Computed values

hexagonal BaO$_{3}$Pd in P6$_{3}$cm, temperature: 300 | Boltzmann equation in r2SCAN | mean fractional phonon linewidth ⟨Γ/ω⟩ at T = 300 K from r²SCAN 1.4 % | proportion of κ$_{L}$ due to wave-like phonon tunnelling at 300 K (Boltzmann equation, r2SCAN) 3.64 %
PtO$_{2}$(100) on Ba$_{2}$ZnAs$_{2}$(010) | r2SCAN+rVV10 | work of separation (WoS) 1.92 J m-2 | smallest cross-interface atomic separation 1.86 Å | interfacial dipole 4.25 eV